First-principles data

r2SCAN gives Ba2SSe (R3m) a volume of the conventional unit cell (hexagonal axes, 12 atoms) of 417.2 Å³.

HSE06+D3 gives molybdenum(IV) telluride (R3m) a volume of the conventional unit cell (hexagonal axes) of 207.5 Å³, a number of atoms in the cell of 9 and a volume per atom of 23.05 Å³.

MACE-MPA-0 (machine-learned potential) predicts that LaScOTe2 (P4/nmm) has a volume of the conventional unit cell of 259.5 Å³, a number of atoms in the cell of 10 and a volume per atom of 25.95 Å³.

r2SCAN+rVV10 predicts that Pb2SnS2Se (I4mm) has a volume of the conventional unit cell (Z = 2) of 318.8 Å³ and a volume per atom of 26.57 Å³.

r2SCAN gives antifluorite Mg2Ge (Fm-3m) a volume of the conventional unit cell of 258.0 Å³ and a number of atoms in the cell of 12.

MACE-MPA-0 (machine-learned potential) gives MgScGa (F-43m) a volume of the conventional unit cell of 273.2 Å³ and a number of formula units Z of 4.

r2SCAN+SOC predicts that Sc2AuCd (P4/mmm) has a volume of the conventional unit cell of 81.73 Å³ and a number of atoms in the cell of 4.

PBEsol predicts that orthorhombic palladium disulfide has a volume of the conventional unit cell of 225.8 Å³, a number of atoms in the cell of 12 and a volume per atom of 18.82 Å³.

SevenNet-l3i5 (machine-learned potential) predicts that BaNiZnAs2 (I-4m2) has a volume of the conventional unit cell of 214.2 Å³ and a number of atoms in the cell of 10.

r2SCAN+rVV10 gives NdAlBi2 (P6/mmm) a volume of the conventional unit cell of 688.3 Å³ and a number of formula units Z of 6.

r2SCAN gives InYZn (P-62m) a volume of the conventional unit cell of 199.7 Å³ and a number of atoms in the cell of 9.

r2SCAN gives scheelite-type caesium pertechnetate (I41/a) a volume of the conventional unit cell (24 atoms) of 510.7 Å³ and a volume per atom of 21.28 Å³.

CAM-B3LYP predicts that Pb2GeSe2Te (P3m1) (remark: doubtful: it relaxed to a cell whose proportions differ from the given one's by over 8%) has a volume of the conventional unit cell (6 atoms) of 190.1 Å³ and a volume per atom of 31.69 Å³.

revPBE predicts that WMoN2 (P3m1) has a volume of the conventional unit cell of 47.99 Å³, a number of atoms in the cell of 4 and a volume per atom of 12.00 Å³.

r2SCAN+rVV10 predicts that C2H5N3NaO4PS (P-1) has a volume of the conventional unit cell (34 atoms) of 377.4 Å³.

vdW-DF-C09 predicts that LaZn4Ag2 (I4/mmm) has a volume of the conventional unit cell of 240.7 Å³ and a number of atoms in the cell of 14.

r2SCAN+rVV10 gives NaAg2AsSe4 (I-42m) a volume of the conventional unit cell (16 atoms) of 423.4 Å³.

HSEsol gives ZrIrSn (P-62c) a volume of the conventional unit cell of 334.4 Å³, a number of atoms in the cell of 18 and a volume per atom of 18.58 Å³.

HSE06 predicts that CaCd(CN2)2 (R-3m) has a volume of the conventional unit cell (hexagonal axes, Z = 3) of 334.6 Å³.

MACE-MPA-0 (machine-learned potential) predicts that SnGeSi6 (I-4) has a volume of the conventional unit cell of 360.5 Å³ and a number of formula units Z of 2.

r2SCAN predicts that vanadium monophosphide (I41md) has a volume of the conventional unit cell (8 atoms) of 105.4 Å³.

CHGNet 0.3.0+D3(BJ) (machine-learned potential) gives GeSi3O8 (Pmmm) a volume of the conventional unit cell of 99.50 Å³ and a number of formula units Z of 1.

r2SCAN+rVV10 gives Sb4S3 (R-3m) a volume of the conventional unit cell (hexagonal axes, 42 atoms) of 1111 Å³.

LDA predicts that In4NAs3 (P3m1) has a volume of the conventional unit cell (Z = 1) of 194.3 Å³.

HSE06+D3 gives ScHBrCl (Cmc21) a volume of the conventional unit cell (Z = 4) of 279.4 Å³ and a volume per atom of 17.46 Å³.

GFN1-xTB (tight binding) gives AlB7P8 (P-6m2) a volume of the conventional unit cell of 274.5 Å³ and a number of atoms in the cell of 16.

SevenNet-l3i5 (machine-learned potential) gives InGa4Sb5 (I-4m2) a volume of the conventional unit cell of 619.4 Å³ and a number of formula units Z of 2.

r2SCAN gives Y4O4TeF2 (I4/mmm) a volume of the conventional unit cell (22 atoms) of 351.1 Å³.

PBE+D3 predicts that erbium(III) phosphate (I41/amd) has a volume of the conventional unit cell of 282.0 Å³, a number of formula units Z of 4 and a volume per atom of 11.75 Å³.

PBEsol gives VTaNbC3 (P-3m1) a volume of the conventional unit cell of 123.2 Å³, a number of atoms in the cell of 12 and a volume per atom of 10.27 Å³.

r2SCAN+U gives CoSnF6 (R-3) a volume of the conventional unit cell (hexagonal axes, 24 atoms) of 321.8 Å³.

r2SCAN predicts that BaZnS2O8 (R-3) has a volume of the conventional unit cell (hexagonal axes, 36 atoms) of 456.3 Å³.